First-principles data

Q: What does optB88-vdW give for TiAlO3 (Pnma, No. 62)?
A: The magnetic moment is 0.20 μB per atom.

Task: estimate the SCAN result for NiGaO3 (P63/mmc, No. 194).
Answer: magnetic moment 0.20 μB per atom

Q: What does DFT (LDA) give for ReTe2 (P-3m1, No. 164)?
A: The magnetic moment is 0.33 μB per atom.

Q: What does DFT-r2SCAN give for CdCoCr4S8 (F-43m, No. 216)?
A: The magnetic moment is 0.64 μB per atom.

Task: estimate the GAM result for BaLaNiAsO6 (Cm, No. 8).
Answer: magnetic moment 0.20 μB per atom

Task: estimate the DFT-r2SCAN result for Nd6IrO12 (R-3, No. 148) (remark: 4f moments left out; the magnetic order is undecided).
Answer: magnetic moment 0.16 μB per atom

Task: estimate the r2SCAN+rVV10 result for FeRhSb6 (C2/m, No. 12).
Answer: magnetic moment 0.00 μB per atom

Task: estimate the MGGAC result for Zr2Co2FeNi (C2/m, No. 12).
Answer: magnetic moment 0.66 μB per atom

Task: estimate the DFT-PBEsol result for Ti4MoTe4 (I4/m, No. 87).
Answer: magnetic moment 0.00 μB per atom

Task: estimate the r2SCANh result for Mg18Zn18OSe17S18 (P3m1, No. 156).
Answer: magnetic moment 0.00 μB per atom

Q: What does r2SCAN+U give for Ti2OF5 (Imm2, No. 44)?
A: The magnetic moment is 0.12 μB per atom.

Task: estimate the LAK result for VFeRhPt (Pmmm, No. 47) (external pressure of 6 GPa) (remark: doubtful).
Answer: magnetic moment 0.43 μB per atom

Q: What does DFT-r2SCAN give for La3Ru7 (P-1, No. 2) (remark: the magnetic order is undecided)?
A: The magnetic moment is 0.00 μB per atom.

Task: estimate the r2SCAN+rVV10 result for PaOIBr (R3m).
Answer: magnetic moment 0.25 μB per atom

Task: estimate the DFT (LDA) result for Mn2PtPdNi2 (P4/mmm, No. 123) (external pressure of 6 GPa).
Answer: magnetic moment 1.18 μB per atom

Task: estimate the r2SCAN+SOC result for a Fe5Ga(100) slab (Cmmm, No. 65) (d_slab = 3.9 Å).
Answer: magnetic moment 2.31 μB per atom